DFT results

## LaMnCoGe2 (001) surface (I-4m2), top layer a half-occupied layer of La, then Ge
r²SCAN results
surface energy: 1.32 J/m²

## YMn2O5 (101) surface (Pbam)
r2SCAN+rVV10 results
surface energy: 1.79 J/m²